Hf2PtSi2 (P4/mbm)
functional: r²SCAN
remark: metallic, and in good metals electrons carry most of the heat
B/G: 1.90
longitudinal speed of sound: 5.05 km/s
sound velocity v_T (shear mode): 2.81 km/s
mean acoustic wave velocity: 3.13 km/s
Debye temperature T_D: 367 K
amorphous limit of the lattice thermal conductivity: 0.92 W/m-K

ordered Hf0.5Zr0.5O2 (Cmmm)
functional: r²SCAN
B/G: 2.12
longitudinal speed of sound: 7.02 km/s
sound velocity v_T (shear mode): 3.78 km/s
mean acoustic wave velocity: 4.21 km/s
Debye temperature T_D: 538 K
amorphous limit of the lattice thermal conductivity: 1.5 W/m-K